Simulation summary

DFT-r2SCAN run on intermetallic Ca3PbAg4Bi4 (space group Cm) (remark: doubtful: it includes the strain energy of another functional's geometry) finished: mixing enthalpy with respect to P63mc CaAgBi and P63mc PbAgBi = 11.17 meV per atom